Ba1 Fe2 O14 P4 (space group #2) by r²SCAN+U => magnetic moment 0.00 μB/atom
Cl3 H1 Sn1 (space group #14), Mössbauer hyperfine parameters of 119Sn by r²SCAN+rVV10 => Sn isomer shift relative to CaSnO₃ or SnO₂ 3.84 mm/s, QS(Sn) 1.10 mm/s, electric field gradient (EFG) V_zz at tin nuclei -13.2 ×10²¹ V/m², EFG asymmetry parameter η at the Sn site 0.23